Q: What does PBE+U give for CaNiBO4 (space group Ccc2, #37)?
A: The cell volume V (Z = 8) is 766.1 Å³.

Q: What does r2SCAN+rVV10 give for CsKSnI6 (space group P3)?
A: The cell volume V (9 atoms) is 392.2 Å³.